PET-OMat-S (machine-learned potential) gives RuWCN in I4_1md a unit cell volume (16 atoms) of 172.8 Å³ and a volume per atom of 10.80 Å³.
SG4 predicts that TiAu4Zn3 in I4_1/amd has a unit cell volume (Z = 4) of 500.6 Å³.
PBEsol predicts that La2FeAlSe6 in Fm-3m has a cell volume V of 890.8 Å³ and a number of formula units Z of 4.
r2SCAN predicts that Fe3Ni7 in C2/m has a unit cell volume (Z = 2) of 218.7 Å³.
PBEsol gives Ge3SeTe2 in I4/mmm a conventional cell volume of 292.5 Å³, a number of atoms in the cell of 12 and a volume per atom of 24.37 Å³.
PBE predicts that Y4Pt3As4 in Imm2 has a cell volume of 476.1 Å³ and a number of atoms in the cell of 22.
r2SCAN predicts that CsTl2F7 in I4/mmm has a unit cell volume (20 atoms) of 315.6 Å³.
PET-OMAD-S (machine-learned potential) predicts that Y4BiAs3 in Pm-3m has a cell volume V (Z = 1) of 204.3 Å³ and a volume per atom of 25.53 Å³.
PBEsol predicts that Ti3NbN4 in Pm-3m has a unit-cell volume of 77.11 Å³ and a number of formula units Z of 1.
r2SCAN+rVV10 predicts that Cs4Li2SiAs2Te2 in P2/c has a cell volume V of 767.8 Å³, a number of atoms in the cell of 22 and a volume per atom of 34.90 Å³.
r2SCAN predicts that InGa6Sb3As4 in R3m has a conventional cell volume (hexagonal axes) of 1101 Å³, a number of atoms in the cell of 42 and a volume per atom of 26.22 Å³.
r2SCAN predicts that PdAu3In in Cmcm has a volume of the unit cell of 350.4 Å³ and a number of formula units Z of 4.
PET-OMat-S (machine-learned potential) gives EuFeO3 in Pnma (remark: not the ground state) a conventional cell volume of 240.8 Å³ and a number of atoms in the cell of 20.
BLYP predicts that Cs2KRhF6 in Fm-3m has a volume of the unit cell (40 atoms) of 806.7 Å³.
MACE-MPA-0 (machine-learned potential) predicts that Mg4HfSnO8 in C2/m has a unit cell volume of 336.3 Å³ and a number of atoms in the cell of 28.
PBE predicts that Nb (niobium metal) has a unit cell volume of 36.14 Å³ and a number of atoms in the cell of 2.
PBE predicts that Sn3Si in R3m has a cell volume V (hexagonal axes) of 387.5 Å³, a number of atoms in the cell of 12 and a volume per atom of 32.29 Å³.
r2SCAN predicts that BaZn3Sb3 in C2/m has a unit cell volume (28 atoms) of 812.3 Å³.
r2SCAN predicts that CaH2F2 in Pa-3 has a unit-cell volume of 180.2 Å³ and a number of atoms in the cell of 20.
r2SCAN+rVV10 gives KNaTe2 in P63/mmc a unit-cell volume of 296.2 Å³ and a number of formula units Z of 2.
r2SCAN gives ScInN in P4/nmm a cell volume V (78 atoms) of 1279 Å³.
r2SCAN predicts that IrHf2NbO8 in Cmm2 has a unit cell volume (24 atoms) of 286.2 Å³ and a volume per atom of 11.93 Å³.
r2SCAN predicts that BaSnS2 in Pm has a conventional cell volume of 114.0 Å³, a number of atoms in the cell of 4 and a volume per atom of 28.50 Å³.
rev-vdW-DF2 gives BaO (barium monoxide) in P4/nmm a cell volume V of 85.15 Å³, a number of formula units Z of 2 and a volume per atom of 21.29 Å³.
PBEsol predicts that InGaSe2 in P4/mmm has a volume of the conventional unit cell of 89.65 Å³ and a number of formula units Z of 1.
PET-MAD-S 1.6 (machine-learned potential) predicts that Ru2Ni in P4/nmm has a volume of the conventional unit cell (Z = 2) of 75.29 Å³.
r2SCAN+rVV10 gives BaNb2O4 in Pmmn a unit cell volume (Z = 4) of 397.0 Å³.
r2SCAN gives CsRbGe2Br6 in R3 a unit-cell volume (hexagonal axes) of 1094 Å³ and a number of atoms in the cell of 30.
r2SCAN+rVV10 gives Hg5Cd5Te2S8 in P21 a cell volume of 1075 Å³ and a number of atoms in the cell of 40.
PBE predicts that Pd4Se in P-42_1c has a cell volume of 163.9 Å³ and a number of atoms in the cell of 10.
r2SCAN gives MgZn2 in C2/c a conventional cell volume (12 atoms) of 195.1 Å³ and a volume per atom of 16.26 Å³.
PBE predicts that YNi4As2 in P4_2/mnm has a cell volume V of 199.1 Å³ and a number of formula units Z of 2.